{"compound": "NaInS₂", "space_group": "#3", "method": "DFT-r2SCAN", "unit cell volume (Z = 5) [Å³]": 417.6, "volume per atom [Å³]": 20.88}
{"compound": "Y₂ScAuO", "space_group": "#123", "method": "DFT-r2SCAN", "volume of the unit cell [Å³]": 96.75, "number of formula units Z": 1}
{"compound": "Ba₅Al₂As₆", "space_group": "#55", "method": "r2SCAN+rVV10", "volume of the unit cell (Z = 2) [Å³]": 797.9}
{"compound": "Bi₂O₂IBr", "space_group": "#31", "method": "DFT-PBEsol", "conventional cell volume [Å³]": 279.2, "number of atoms in the cell": 12, "volume per atom [Å³]": 23.26}
{"compound": "La3CuAl3Ge2", "space_group": "P-62m", "method": "DFT-PBEsol", "cell volume [Å³]": 196.6, "number of atoms in the cell": 9, "volume per atom [Å³]": 21.84}
{"compound": "cubic SiP₂O₇", "space_group": "#205", "method": "optB88-vdW", "unit cell volume [Å³]": 454.4, "number of atoms in the cell": 40}
{"compound": "CaNbO2N", "space_group": "Pmc21", "method": "DFT-HSE06", "unit-cell volume [Å³]": 246.8, "number of atoms in the cell": 20}
{"compound": "Ag3VSe4", "space_group": "P-43m", "method": "SevenNet-l3i5 (machine-learned potential)", "unit-cell volume (Z = 1) [Å³]": 246.6, "volume per atom [Å³]": 30.83}
{"compound": "HfW₂N₃", "space_group": "#164", "method": "DFT-PBEsol", "unit cell volume [Å³]": 125.3, "number of atoms in the cell": 12}
{"compound": "Pb₄SSe₂Te", "space_group": "#121", "method": "DFT-r2SCAN", "unit cell volume [Å³]": 652.8, "number of atoms in the cell": 16, "volume per atom [Å³]": 40.80}
{"compound": "Tl₂SeCl₄Br₂", "space_group": "#139", "method": "DFT (LDA)", "unit cell volume (Z = 2) [Å³]": 459.1, "volume per atom [Å³]": 25.50}
{"compound": "orthorhombic LaInO₃", "space_group": "#62", "method": "DFT-r2SCAN", "volume of the unit cell (20 atoms) [Å³]": 281.6, "volume per atom [Å³]": 14.08}
{"compound": "AuScZn₂", "space_group": "#225", "method": "revTPSS", "volume of the unit cell [Å³]": 247.7, "number of atoms in the cell": 16}
{"compound": "PdPt3Ge4", "space_group": "Pm", "method": "DFT-PBE", "unit-cell volume [Å³]": 134.5, "number of atoms in the cell": 8, "volume per atom [Å³]": 16.81}
{"compound": "AlN", "space_group": "Fm-3m", "method": "DFT-PBEsol", "cell volume V (Z = 4) [Å³]": 66.38}
{"compound": "ZnInGaSe3Te", "space_group": "P1", "method": "DFT-r2SCAN", "cell volume V (Z = 1) [Å³]": 194.4}
{"compound": "CsK₃Sb₂O₅", "space_group": "#8", "method": "DFT-r2SCAN", "volume of the conventional unit cell (Z = 2) [Å³]": 500.3}
{"compound": "PuIrSn", "space_group": "#189", "method": "DFT-r2SCAN", "cell volume V (Z = 3) [Å³]": 193.0, "volume per atom [Å³]": 21.45}
{"compound": "TaNb2Si2C5", "space_group": "P3m1", "method": "MS-PBEl", "unit cell volume [Å³]": 126.8, "number of formula units Z": 1, "volume per atom [Å³]": 12.68}
{"compound": "Ba(N₃)Br", "space_group": "#11", "method": "DFT-r2SCAN", "unit-cell volume [Å³]": 207.7, "number of formula units Z": 2, "volume per atom [Å³]": 20.77}
{"compound": "SiGeO₄", "space_group": "#14", "method": "SevenNet-0 (machine-learned potential)", "unit cell volume (12 atoms) [Å³]": 106.0, "volume per atom [Å³]": 8.837}
{"compound": "AgCu₂Sn₄", "space_group": "#166", "method": "r2SCAN+SOC", "unit cell volume (hexagonal axes) [Å³]": 447.9, "number of atoms in the cell": 21}
{"compound": "UPb", "space_group": "#221", "method": "DFT-PBEsol", "unit-cell volume [Å³]": 52.81, "number of atoms in the cell": 2}
{"compound": "Ba₄Mg₂PtAuSn₄", "space_group": "#44", "method": "r2SCAN+SOC", "cell volume V (Z = 2) [Å³]": 797.2}
{"compound": "AgB3P3", "space_group": "Pm", "method": "DFT-PBE", "unit cell volume [Å³]": 118.5, "number of atoms in the cell": 7, "volume per atom [Å³]": 16.93}
{"compound": "VO₂(R)", "method": "DFT-PBEsol", "cell volume V (6 atoms) [Å³]": 58.40, "volume per atom [Å³]": 9.733}
{"compound": "TlLuO₂", "space_group": "#166", "method": "r2SCAN+rVV10", "unit cell volume (hexagonal axes) [Å³]": 190.4, "number of formula units Z": 3}
{"compound": "Ta₂Se₅", "space_group": "#65", "method": "DFT-r2SCAN", "volume of the conventional unit cell [Å³]": 397.6, "number of atoms in the cell": 14}
{"compound": "Cs₂LiPS₄", "space_group": "#2", "method": "r2SCAN+rVV10", "volume of the unit cell [Å³]": 444.3, "number of formula units Z": 2}
{"compound": "SbSeI", "space_group": "#62", "method": "r2SCAN+D3", "volume of the conventional unit cell [Å³]": 386.0, "number of formula units Z": 4, "volume per atom [Å³]": 32.17}
{"compound": "LiCu₂SbI₆", "space_group": "#83", "method": "DFT-PBE", "remark": "doubtful", "conventional cell volume (Z = 1) [Å³]": 382.1}
{"compound": "In₃Al₂NAs₄", "space_group": "#160", "method": "DFT-PBEsol", "unit-cell volume (hexagonal axes) [Å³]": 700.2, "number of formula units Z": 3}